| crystal | symmetry | theory | lowest ω_opt(Γ) (< 0 if imaginary) [cm^-1] |
|---|---|---|---|
| ZrVB₂ | P4/mmm, No. 123 | SevenNet-l3i5 (machine-learned potential) | 108.1 |
| HfZrW2N4 | I-4m2 | PBEsol | -194.8 |
| WZ aluminum arsenide | - | revPBE+D3(BJ) | 67.14 |
| ScGaAl2N4 | P4mm | PET-MAD-S 1.6 (machine-learned potential) | 151.6 |